First-principles data

Q: What does optPBE-vdW give for HgP2 (space group R3m)?
A: The volume of the unit cell (hexagonal axes) is 223.8 Å³ and the number of formula units Z is 3.